Calculations on Zn₂OS [I4̄2d] with DFT (r2SCAN) yield a magnitude of CQ(O) of 1.34 MHz, a maximum oxygen nuclear quadrupole resonance (NQR) frequency of 0.402 MHz, an electric field gradient (EFG) Vzz at sulfur nuclei of -2.70 ×10²¹ V/m², an asymmetry parameter η of the S EFG tensor of 0.00, a magnitude of CQ(S) of 4.54 MHz and a maximum sulfur nuclear quadrupole resonance (NQR) frequency of 2.27 MHz. With DFT (r2SCAN), we obtain for Pd₆Cu₅Au [Cmmm] a small-sphere absorption in water over the 400–700 nm range of 19 μm²/μm³ and a small-sphere absorption in water over the 700–1350 nm range of 5.2 μm²/μm³. Calculations on SrCa₄P₈ [C2/m] with r²SCAN with HSE06 band edges yield a p-type doping limit above the VBM of -0.18 eV and an n-type pinning energy below the conduction band minimum of -0.14 eV. Calculations on K₃HgF₆ [P2₁/c] with DFT (r2SCAN) yield a magnetic moment on the mercury atom of 0.34 Bohr magnetons.